When BaNaSi2O6 [Fm-3m] is calculated with DFT (r2SCAN), the volume of the unit cell (Z = 4) is 397.6 Å³.